When orthorhombic Y(OH)Se·H2O (Pmm2) is calculated with r2SCAN+rVV10, the cell volume V is 81.90 Å³, the number of formula units Z is 1 and the volume per atom is 11.70 Å³.
When CdZn2O3 (I-4m2) is calculated with hybrid DFT (HSE06), the cell volume V is 159.0 Å³ and the number of atoms in the cell is 12.
When andalusite (Al2SiO5) is calculated with SevenNet-0+D3(BJ) (machine-learned potential), the cell volume V (Z = 4) is 346.0 Å³.
When orthorhombic Al3BN4 (Pmn21) is calculated with DFT (r2SCAN), the cell volume V (16 atoms) is 146.6 Å³ and the volume per atom is 9.160 Å³.
When tetragonal CsMg2Zn2P3 (P-4m2) is calculated with DFT (r2SCAN), the cell volume V is 184.9 Å³, the number of atoms in the cell is 8 and the volume per atom is 23.11 Å³.
When 6H-LiBa3Ir2O9 is calculated with DFT (r2SCAN), the cell volume V (Z = 2) is 414.9 Å³.
We ran DFT (PBEsol) on hexagonal RuZn5 (P-62m) and found that its cell volume V is 81.00 Å³ and its number of formula units Z is 1.
When trigonal Mg2CdTeSe2 (P3m1) is calculated with r2SCAN+rVV10, the cell volume V (Z = 1) is 173.4 Å³.
When hexagonal Ta3CN2 (P-6m2) is calculated with DFT (PBEsol), the cell volume V (12 atoms) is 131.0 Å³.
We ran PBE+D3(BJ) on hexagonal ordered W0.5Mo0.5STe (P-6m2) and found that its cell volume V (6 atoms) is 123.0 Å³ and its volume per atom is 20.50 Å³.
We ran DFT (r2SCAN) on orthorhombic SrAuAl (Pnma) and found that its cell volume V is 283.1 Å³ and its number of atoms in the cell is 12.
We ran DFT (r2SCAN) on SrRh5P2 (Immm) and found that its cell volume V (Z = 2) is 252.6 Å³.
When rhombohedral VAu3 (R-3m) is calculated with DFT (PBEsol), the cell volume V (hexagonal axes, 12 atoms) is 199.2 Å³ and the volume per atom is 16.60 Å³.
When monoclinic TaWSi4 (C2/m) is calculated with DFT (PBEsol), the cell volume V (12 atoms) is 167.0 Å³ and the volume per atom is 13.92 Å³.
When tetragonal MoRh3Ga2 (P4/mmm) is calculated with hybrid DFT (HSE06), the cell volume V (6 atoms) is 82.10 Å³.
We ran DFT (PBEsol) on rhombohedral RbSc3Bi2Te2 (R-3m) and found that its cell volume V (hexagonal axes) is 709.4 Å³ and its number of formula units Z is 3.